Calculated properties

Formula; Space group; Theory; Result
Ba2Cu2SbAs; P-6m2; r²SCAN+rVV10; "Drude plasma energy ħΩ_p 1.16 eV; vF,rms 3.45 ×10⁵ m/s; ρ·λ 135 ×10⁻¹⁶ Ω m²; minimum plasma frequency 0.67 eV; ωp,max 1.34 eV; ρ × λ (best axis) 106 ×10⁻¹⁶ Ω m²"
CaIrPtAl2; P4/nmm; DFT-r2SCAN; "Drude plasma energy ħΩ_p 4.62 eV; vF,rms 6.45 ×10⁵ m/s; ρ·λ 15.3 ×10⁻¹⁶ Ω m²; minimum plasma frequency 3.37 eV; ωp,max 5.13 eV; ρ × λ (best axis) 12.3 ×10⁻¹⁶ Ω m²"
La2AuGa2; C2/m; DFT-r2SCAN; "Drude plasma energy ħΩ_p 2.19 eV; vF,rms 2.59 ×10⁵ m/s; ρ·λ 29.2 ×10⁻¹⁶ Ω m²; minimum plasma frequency 1.65 eV; ωp,max 2.60 eV; ρ × λ (best axis) 23.3 ×10⁻¹⁶ Ω m²"
Zr3NiPt2Ga2Al; Amm2; DFT-r2SCAN; "Drude plasma energy ħΩ_p 3.18 eV; vF,rms 5.46 ×10⁵ m/s; ρ·λ 27.1 ×10⁻¹⁶ Ω m²; minimum plasma frequency 0.80 eV; ωp,max 5.37 eV; ρ × λ (best axis) 9.53 ×10⁻¹⁶ Ω m²"
Ti2Zn3; I4/mmm; DFT-r2SCAN; "Drude plasma energy ħΩ_p 4.58 eV; vF,rms 5.78 ×10⁵ m/s; ρ·λ 14.1 ×10⁻¹⁶ Ω m²; minimum plasma frequency 2.86 eV; ωp,max 5.23 eV; ρ × λ (best axis) 11.1 ×10⁻¹⁶ Ω m²"
Sc2V4Si3C3; C2/c; DFT-r2SCAN; "Drude plasma energy ħΩ_p 2.38 eV; vF,rms 2.01 ×10⁵ m/s; ρ·λ 19.1 ×10⁻¹⁶ Ω m²; minimum plasma frequency 1.86 eV; ωp,max 2.63 eV; ρ × λ (best axis) 16.1 ×10⁻¹⁶ Ω m²"
Y3In3HfTe8; R-3m; r²SCAN+rVV10; "Drude plasma energy ħΩ_p 0.63 eV; vF,rms 2.98 ×10⁵ m/s; ρ·λ 425 ×10⁻¹⁶ Ω m²; minimum plasma frequency 0.60 eV; ωp,max 0.65 eV; ρ × λ (best axis) 378 ×10⁻¹⁶ Ω m²"
MgPd2Zn5; Pbam; DFT-r2SCAN; "Drude plasma energy ħΩ_p 7.65 eV; vF,rms 10.8 ×10⁵ m/s; ρ·λ 9.39 ×10⁻¹⁶ Ω m²; minimum plasma frequency 7.47 eV; ωp,max 7.77 eV; ρ × λ (best axis) 9.10 ×10⁻¹⁶ Ω m²"
Ba2Cu3Zn; Fmmm; DFT-r2SCAN; "Drude plasma energy ħΩ_p 4.02 eV; vF,rms 4.91 ×10⁵ m/s; ρ·λ 16.6 ×10⁻¹⁶ Ω m²; minimum plasma frequency 3.19 eV; ωp,max 4.43 eV; ρ × λ (best axis) 14.7 ×10⁻¹⁶ Ω m²"
Hf15Zr; P-6m2; DFT-r2SCAN; "Drude plasma energy ħΩ_p 4.08 eV; vF,rms 4.82 ×10⁵ m/s; ρ·λ 14.9 ×10⁻¹⁶ Ω m²; minimum plasma frequency 4.06 eV; ωp,max 4.11 eV; ρ × λ (best axis) 13.7 ×10⁻¹⁶ Ω m²"
Ni3RuAl4; P4/mmm; DFT-r2SCAN; "Drude plasma energy ħΩ_p 5.31 eV; vF,rms 5.79 ×10⁵ m/s; ρ·λ 11.2 ×10⁻¹⁶ Ω m²; minimum plasma frequency 3.48 eV; ωp,max 6.02 eV; ρ × λ (best axis) 8.73 ×10⁻¹⁶ Ω m²"
NiSn2; Fm-3m; DFT-r2SCAN; "Drude plasma energy ħΩ_p 6.40 eV; vF,rms 9.25 ×10⁵ m/s; ρ·λ 11.7 ×10⁻¹⁶ Ω m²"
Ca2Ni3Al9; C2/c; DFT-r2SCAN; "Drude plasma energy ħΩ_p 3.02 eV; vF,rms 5.50 ×10⁵ m/s; ρ·λ 31.4 ×10⁻¹⁶ Ω m²; minimum plasma frequency 1.98 eV; ωp,max 3.43 eV; ρ × λ (best axis) 24.3 ×10⁻¹⁶ Ω m²"
Ba2GaBiP; P21/m; r²SCAN+rVV10; "Drude plasma energy ħΩ_p 2.52 eV; vF,rms 4.64 ×10⁵ m/s; ρ·λ 38.1 ×10⁻¹⁶ Ω m²; minimum plasma frequency 0.74 eV; ωp,max 4.09 eV; ρ × λ (best axis) 14.9 ×10⁻¹⁶ Ω m²"
SrCu4Ga4; I4/m; DFT-r2SCAN; "Drude plasma energy ħΩ_p 3.24 eV; vF,rms 6.49 ×10⁵ m/s; ρ·λ 33.3 ×10⁻¹⁶ Ω m²; minimum plasma frequency 2.65 eV; ωp,max 4.17 eV; ρ × λ (best axis) 21.3 ×10⁻¹⁶ Ω m²"
YCuAs2; P4/nmm; DFT-r2SCAN; "Drude plasma energy ħΩ_p 5.44 eV; vF,rms 11.1 ×10⁵ m/s; ρ·λ 20.6 ×10⁻¹⁶ Ω m²; minimum plasma frequency 1.18 eV; ωp,max 6.61 eV; ρ × λ (best axis) 14.0 ×10⁻¹⁶ Ω m²"
MgPt7Sb2P2; I4/mmm; DFT-r2SCAN; "Drude plasma energy ħΩ_p 4.11 eV; vF,rms 5.07 ×10⁵ m/s; ρ·λ 17.2 ×10⁻¹⁶ Ω m²; minimum plasma frequency 3.29 eV; ωp,max 4.47 eV; ρ × λ (best axis) 14.8 ×10⁻¹⁶ Ω m²"
Cu2PdSnS4; I-42m; DFT-r2SCAN; "Drude plasma energy ħΩ_p 3.12 eV; vF,rms 3.21 ×10⁵ m/s; ρ·λ 17.7 ×10⁻¹⁶ Ω m²; minimum plasma frequency 3.00 eV; ωp,max 3.34 eV; ρ × λ (best axis) 16.1 ×10⁻¹⁶ Ω m²"
Cr4AlSi; P4/mmm; DFT-r2SCAN; "Drude plasma energy ħΩ_p 2.17 eV; vF,rms 2.31 ×10⁵ m/s; ρ·λ 26.1 ×10⁻¹⁶ Ω m²; minimum plasma frequency 1.72 eV; ωp,max 2.36 eV; ρ × λ (best axis) 22.7 ×10⁻¹⁶ Ω m²"
Li3Ag2Ge3; Pn-3m; DFT-r2SCAN; "Drude plasma energy ħΩ_p 4.33 eV; vF,rms 7.85 ×10⁵ m/s; ρ·λ 22.5 ×10⁻¹⁶ Ω m²"
SrPt2AlSn; P21/m; DFT-r2SCAN; "Drude plasma energy ħΩ_p 4.60 eV; vF,rms 5.50 ×10⁵ m/s; ρ·λ 13.4 ×10⁻¹⁶ Ω m²; minimum plasma frequency 3.76 eV; ωp,max 5.10 eV; ρ × λ (best axis) 10.8 ×10⁻¹⁶ Ω m²"
Sr2Pd6Bi; C2/m; DFT-r2SCAN; "Drude plasma energy ħΩ_p 3.70 eV; vF,rms 4.65 ×10⁵ m/s; ρ·λ 18.0 ×10⁻¹⁶ Ω m²; minimum plasma frequency 3.15 eV; ωp,max 4.34 eV; ρ × λ (best axis) 13.6 ×10⁻¹⁶ Ω m²"
Cu7Ga; Fm-3m; DFT-r2SCAN; "Drude plasma energy ħΩ_p 7.63 eV; vF,rms 10.0 ×10⁵ m/s; ρ·λ 8.81 ×10⁻¹⁶ Ω m²"
CrPd6Cu2; C2/m; DFT-r2SCAN; "Drude plasma energy ħΩ_p 2.76 eV; vF,rms 2.13 ×10⁵ m/s; ρ·λ 16.9 ×10⁻¹⁶ Ω m²; minimum plasma frequency 2.25 eV; ωp,max 3.01 eV; ρ × λ (best axis) 13.9 ×10⁻¹⁶ Ω m²"